BeCdGe2P4 (space group I-4) / DFT (r2SCAN) / rms displacement of P along c at 298 K 0.081 Å / P RMS displacement ⊥ c at 298 K 0.082 Å
Ba3Ho2Cu2PtO10 (space group C2/m) / DFT (r2SCAN) / rms displacement of O along the a axis at 298 K 0.083 Å / square root of the b-axis mean-square displacement of O at 298 K 0.086 Å / rms displacement of O along c at 298 K 0.085 Å
CdI2-type ZrSe2 / r2SCAN+rVV10 / rms displacement of Zr along c at 298 K 0.127 Å / Zr RMS displacement ⊥ c at 298 K 0.085 Å / rms displacement of Se along c at 298 K 0.100 Å / Se RMS displacement ⊥ c at 298 K 0.092 Å
AlMnSm3S7 (space group P6_3) / DFT (r2SCAN) / rms displacement of Sm along c at 298 K 0.094 Å / Sm RMS displacement ⊥ c at 298 K 0.089 Å / rms displacement of Mn along c at 298 K 0.095 Å / Mn RMS displacement ⊥ c at 298 K 0.101 Å / rms displacement of Al along c at 298 K 0.078 Å / Al RMS displacement ⊥ c at 298 K 0.093 Å
AlB2-type BaGa2 (space group P6/mmm) / DFT (r2SCAN) / rms displacement of Ba along c at 298 K 0.110 Å / Ba RMS displacement ⊥ c at 298 K 0.114 Å / rms displacement of Ga along c at 298 K 0.127 Å / Ga RMS displacement ⊥ c at 298 K 0.097 Å
Sr4SiP4 (space group P4_2/nmc) / r2SCAN+rVV10 / rms displacement of Sr along c at 298 K 0.101 Å / Sr RMS displacement ⊥ c at 298 K 0.097 Å / rms displacement of Si along c at 298 K 0.080 Å / Si RMS displacement ⊥ c at 298 K 0.084 Å / rms displacement of P along c at 298 K 0.098 Å / P RMS displacement ⊥ c at 298 K 0.092 Å
ordered MgSe0.2S0.8 (space group I4/mmm) / DFT (r2SCAN) / rms displacement of Mg along c at 298 K 0.100 Å / Mg RMS displacement ⊥ c at 298 K 0.098 Å / rms displacement of Se along c at 298 K 0.082 Å / Se RMS displacement ⊥ c at 298 K 0.079 Å / rms displacement of S along c at 298 K 0.079 Å / S RMS displacement ⊥ c at 298 K 0.085 Å
Pd3Ti2 (space group Cmcm) / DFT (r2SCAN) / rms displacement of Ti along the a axis at 298 K 0.078 Å / square root of the b-axis mean-square displacement of Ti at 298 K 0.080 Å / rms displacement of Ti along c at 298 K 0.080 Å / rms displacement of Pd along the a axis at 298 K 0.075 Å / square root of the b-axis mean-square displacement of Pd at 298 K 0.095 Å / rms displacement of Pd along c at 298 K 0.099 Å
AlOCl (space group Pmmn) / r2SCAN+rVV10 / rms displacement of Cl along the a axis at 298 K 0.078 Å / square root of the b-axis mean-square displacement of Cl at 298 K 0.120 Å / rms displacement of Cl along c at 298 K 0.094 Å
GaSiPS (space group P3m1) / r2SCAN+rVV10 / rms displacement of Ga along c at 298 K 0.113 Å / Ga RMS displacement ⊥ c at 298 K 0.093 Å / rms displacement of Si along c at 298 K 0.111 Å / Si RMS displacement ⊥ c at 298 K 0.084 Å / rms displacement of P along c at 298 K 0.115 Å / P RMS displacement ⊥ c at 298 K 0.085 Å
Cd2Sn2AsP3 (space group C2) / r2SCAN+rVV10 / rms displacement of Cd along the a axis at 298 K 0.127 Å / square root of the b-axis mean-square displacement of Cd at 298 K 0.126 Å / rms displacement of Cd along c at 298 K 0.124 Å / rms displacement of Sn along the a axis at 298 K 0.097 Å / square root of the b-axis mean-square displacement of Sn at 298 K 0.104 Å / rms displacement of Sn along c at 298 K 0.102 Å
Al2Mg2Te2S3 (space group P-3m1) / r2SCAN+rVV10 / rms displacement of Mg along c at 298 K 0.119 Å / Mg RMS displacement ⊥ c at 298 K 0.119 Å / rms displacement of Al along c at 298 K 0.105 Å / Al RMS displacement ⊥ c at 298 K 0.103 Å / rms displacement of Te along c at 298 K 0.110 Å / Te RMS displacement ⊥ c at 298 K 0.096 Å